r²SCAN+rVV10 with HSE06 band edges gives the rhombohedral Sb$_{2}$TeSe$_{2}$ (0001)/rhombohedral Ga$_{2}$O$_{3}$ (0001) heterojunction a VBO (Sb$_{2}$TeSe$_{2}$ relative to Ga$_{2}$O$_{3}$) of 1.91 eV and a CBO (Sb$_{2}$TeSe$_{2}$ relative to Ga$_{2}$O$_{3}$) of -2.22 eV.
r²SCAN+rVV10 with HSE06 band edges gives the tetragonal InGaP$_{2}$ (001) [zincblende (100)]/tetragonal ZnSnAs$_{2}$ (100) heterojunction, fit 4 (remark: not checked against measurements) a VBO (InGaP$_{2}$ relative to ZnSnAs$_{2}$) of -0.50 eV and a CBO (InGaP$_{2}$ relative to ZnSnAs$_{2}$) of 0.64 eV.
r²SCAN+rVV10 with HSE06 band edges predicts that Pnma SnSe(100) on F-43m GaAs(111)A, fit 2 has a VBO (SnSe relative to GaAs) of -0.0739 eV and a CBO (SnSe relative to GaAs) of -0.397 eV.
r²SCAN+rVV10 with HSE06 band edges gives the cubic ZnS (100)/orthorhombic SrCO$_{3}$ (101) heterojunction a VBO (ZnS relative to SrCO$_{3}$) of 2.09 eV and a CBO (ZnS relative to SrCO$_{3}$) of -0.904 eV.
r²SCAN+rVV10 with HSE06 band edges predicts that the cubic BP (110)/cubic SrTiO$_{3}$ (110) heterojunction has a VBO (BP relative to SrTiO$_{3}$) of 2.76 eV and a CBO (BP relative to SrTiO$_{3}$) of 1.38 eV.
hybrid DFT (HSE06) gives the cubic Ge (110)/tetragonal Ga$_{2}$AsP (112) [zincblende (110)] heterojunction, fit 2 (remark: not checked against measurements) a VBO (Ge relative to Ga$_{2}$AsP) of 0.82 eV.
r²SCAN+rVV10 with HSE06 band edges predicts that the rhombohedral CsICl$_{2}$ (01$\bar{1}$2)/tetragonal BaCu$_{2}$O$_{2}$ (112) heterojunction has a VBO (CsICl$_{2}$ relative to BaCu$_{2}$O$_{2}$) of -0.00595 eV and a CBO (CsICl$_{2}$ relative to BaCu$_{2}$O$_{2}$) of 0.616 eV.
r²SCAN+rVV10 with HSE06 band edges predicts that the SiC (110) (F$\bar{4}$3m)/perovskite GdScO$_{3}$ (100) heterojunction (remark: 4f levels left out) has a VBO (SiC relative to GdScO$_{3}$) of 2.65 eV and a CBO (SiC relative to GdScO$_{3}$) of -1.41 eV.
r²SCAN+rVV10 with HSE06 band edges gives the orthorhombic PbZrO$_{3}$ (011)/rhombohedral MgCN$_{2}$ (11$\bar{2}$0) heterojunction a VBO (PbZrO$_{3}$ relative to MgCN$_{2}$) of 0.161 eV and a CBO (PbZrO$_{3}$ relative to MgCN$_{2}$) of -1.33 eV.
r²SCAN+rVV10 with HSE06 band edges predicts that P42/nmc ZrO2(001) on Pca21 HfO2(100) has a VBO (ZrO$_{2}$ relative to HfO$_{2}$) of -0.219 eV and a CBO (ZrO$_{2}$ relative to HfO$_{2}$) of -0.567 eV.